Calculations on PdNiSi4 [P4/mmm] with PBEsol yield a frequency of the lowest Γ-point optical mode (negative values denote imaginary frequencies) of 106.2 cm⁻¹, an e-ph resistivity at room temperature (I ∥ ab) of 20.43 μΩ·cm, a c-axis electron-phonon resistivity at room temperature of 17.08 μΩ·cm, a dimensionless electron–phonon coupling λ$_{el}$-ph of 0.476 and a mean free path of electrons at room temperature of 7.794 nm.

With r2SCAN+rVV10, we obtain for Sr$_{2}$CrB$_{2}$O$_{6}$ [C2/m, no. 12] a G of 43 GPa.

Calculations on Sr$_{4}$Cl$_{7}$F [P-43m, no. 215] with PBEsol (remark: doubtful: the cell and its end members may not have kept one structure) yield an enthalpy of mixing ΔH$_{mix}$ from the Fm-3m end members SrF$_{2}$ and SrCl$_{2}$ of 60.40 meV atom⁻¹.

Calculations on La$_{2}$O$_{2}$NF [C2/m, no. 12] with HSE06 yield a computed direct band gap of 1.58 eV.

With r2SCAN, we obtain for PaH$_{2}$ [R-3m, no. 166] a density of 10.38 g/cm3, an energy of cohesion of 3.98 eV atom⁻¹ and a N(E$_{F}$) of 0.476 per eV per atom.

With PBEsol, we obtain for monoclinic AlNbO4 [C2/m] (+1.2% uniaxial strain along [100]) an average volume per atom of 11.8 Å³ per atom.

With r2SCAN+rVV10, we obtain for CuCsCl$_{3}$ [I4/mcm, no. 140] a density of 3.99 g/cm3, a decomposition energy (negative if stable) of -21 meV atom⁻¹, an energy of cohesion of 3.24 eV atom⁻¹ and a N(E$_{F}$) of 0.16 per eV per atom.

Calculations on TmPt3B [No. 107] with PBE (remark: 4f moments left out) yield a magnetic moment per atom of 0.00 Bohr magnetons per atom.

Calculations on ZnLiBO$_{3}$ [C222$_{1}$, no. 20] with r2SCAN yield a density of 4.20 g/cm3 and an energy of cohesion of 5.16 eV atom⁻¹.

With r2SCAN, we obtain for MgTi$_{2}$O$_{10}$P$_{2}$ [P-1, no. 2] a density of 3.32 g/cm3, a decomposition energy (negative if stable) of 59 meV atom⁻¹ and an energy of cohesion of 5.95 eV atom⁻¹.

With PBEsol, we obtain for Pb$_{2}$Ru$_{2}$Gd [I4/mmm, no. 139] a ΔH$_{f}$ of 0.19 eV atom⁻¹.

With HSE06@PBE, we obtain for Ga2AlP2Sb [I-4m2] (on the lattice of Ga2AlP2As) a computed energy band gap of 1.29 eV.

With r2SCAN, we obtain for Ir$_{2}$BaP$_{2}$ [I4/mmm, no. 139] a density of 9.71 g/cm3, a decomposition energy (negative if stable) of 29 meV atom⁻¹, an energy of cohesion of 5.58 eV atom⁻¹ and a N(E$_{F}$) of 0.50 per eV per atom.

Calculations on FeCaO$_{2}$ [P4/mmm, no. 123] with r2SCAN+U yield a ΔH$_{f}$ of -2.34 eV atom⁻¹.

With r2SCAN, we obtain for CrB3O6 [P63/mmc] a largest site-resolved magnetic moment of 2.37 μB, a net magnetization of 0.00 T and an energy by which FM order is favored over the best competing order of -114 meV per magnetic atom.

With HSE06, we obtain for SiPN$_{3}$ [Cc, no. 9] a computed energy band gap of 5.76 eV.